First-principles data

As2O5 (#15) / a learned potential, harmonic, on a structure that the potential relaxed and DFT didn't / first phononic band gap edge ratio from a machine-learned interatomic potential (upper/lower, 1 when there is no gap): 1.15 / zero-point energy from a machine-learned potential: 87.3 meV atom⁻¹ / MLIP vibrational entropy S_vib at 298 K: 102.2 J/(mol K); vs experiment: As2O5 (P212121): standard entropy 25.2 cal/(mol K) (298 K)
ordered La2Hf0.5Zr0.5RuAs2O2 (#121) / PBEsol+DMFT / Sommerfeld constant: 11.080 mJ/(mol K²)
SrCdO2 (strontium cadmium oxide) (#166) / PBEsol / lowest ω_opt(Γ) (< 0 if imaginary): 97.40 cm⁻¹ / average linear thermal expansion coefficient at 300 K: 13.20 ppm/K / CTE perpendicular to c at 300 K: 12.04 ppm/K / linear thermal expansion coefficient parallel to the c axis at 300 K: 15.54 ppm/K / Gruneisen gamma at 300 K: 1.793 / C_P(T = 300 K): 90.84 J/(mol K)
NbAlC (niobium aluminum carbide) (#129), (110)-oriented surface, 4.4 Å film / PBEsol+DMFT / Sommerfeld constant: 3.522 mJ/(mol K²)
Sr3PdP4 (strontium palladium phosphide) (#71) / r²SCAN / distance to the convex hull: 38 meV atom⁻¹ / energy of cohesion: 3.95 eV atom⁻¹ / total DOS at the Fermi energy: 0.19 per eV per atom / γ_bare: 3.52 mJ/(mol K²) / density ρ: 4.16 g cm⁻³
La4N3 (R-3m) / r2SCAN+rVV10 / distance to the convex hull: 0.0 meV atom⁻¹ / energy of cohesion: 5.86 eV atom⁻¹ / total DOS at the Fermi energy: 0.35 per eV per atom / γ_bare: 5.81 mJ/(mol K²) / density ρ: 6.52 g cm⁻³
Mg-Ni-Al compound MgNi2Al (#225) / PET-OMAD-S (machine-learned potential) / lowest ω_opt(Γ) (< 0 if imaginary): 159.0 cm⁻¹ / average linear thermal expansion coefficient at 300 K: 13.89 ppm/K / Gruneisen gamma at 300 K: 1.763 / C_P(T = 300 K): 91.60 J/(mol K) / S_298.15: 107.08 J/(mol K)
Ta4FeP (tantalum iron phosphide) (#124), +2.4% biaxial strain in the (001) plane, other dimensions held / PBEsol+DMFT / Sommerfeld constant: 13.002 mJ/(mol K²)
Fe-Ir compound Fe3Ir, (100) slab, about 8 Å thick ({0001} on the underlying hexagonal axes), with Ru for the outermost Fe / PBEsol+DMFT / Sommerfeld constant: 21.192 mJ/(mol K²)
Ca3Pt2Ga4 (C2/m) / r²SCAN / distance to the convex hull: 38 meV atom⁻¹ / energy of cohesion: 4.04 eV atom⁻¹ / total DOS at the Fermi energy: 0.49 per eV per atom / γ_bare: 10.53 mJ/(mol K²) / density ρ: 6.81 g cm⁻³ / formation energy E_f calculated with spin–orbit coupling (SOC): -0.809 eV atom⁻¹
BaSr2Si6 (R-3) / PET-OMAD-S (machine-learned potential) / average linear thermal expansion coefficient at 300 K: 12.62 ppm/K / Gruneisen gamma at 300 K: 1.220 / C_P(T = 300 K): 206.10 J/(mol K) / S_298.15: 273.06 J/(mol K)
YPdAs (Pnma) / r²SCAN / S_vib(50 K): 13.2 J/(mol K) / S_vib(100 K): 41.7 J/(mol K) / S_vib(200 K): 84.9 J/(mol K) / S_vib(298 K): 112.8 J/(mol K) / S_vib(600 K): 164.1 J/(mol K) / S_vib(1000 K): 201.9 J/(mol K)
GaC4N2H4Cl3 (#15) / r2SCAN+rVV10 / S_vib(50 K): 32 J/(mol K) / S_vib(100 K): 84 J/(mol K) / S_vib(200 K): 167 J/(mol K) / S_vib(298 K): 230 J/(mol K) / S_vib(600 K): 378 J/(mol K) / S_vib(1000 K): 515 J/(mol K)
SrMg3O4 (strontium magnesium oxide) (#65) / PET-OMAD-S (machine-learned potential) / lowest ω_opt(Γ) (< 0 if imaginary): 140.2 cm⁻¹ / average linear thermal expansion coefficient at 300 K: 15.67 ppm/K / Gruneisen gamma at 300 K: 2.032 / C_P(T = 300 K): 168.40 J/(mol K) / S_298.15: 159.84 J/(mol K)
Sc-Zn-In compound Sc8Zn2In (#12) / r²SCAN / distance to the convex hull: 49 meV atom⁻¹ / energy of cohesion: 3.67 eV atom⁻¹ / total DOS at the Fermi energy: 0.80 per eV per atom / γ_bare: 20.7 mJ/(mol K²) / density ρ: 4.15 g cm⁻³
Al2BAs3 (#119) / PET-OMAD-S (machine-learned potential) / lowest ω_opt(Γ) (< 0 if imaginary): 86.53 cm⁻¹ / average linear thermal expansion coefficient at 300 K: 4.857 ppm/K / Gruneisen gamma at 300 K: 0.669 / C_P(T = 300 K): 126.96 J/(mol K) / S_298.15: 147.18 J/(mol K)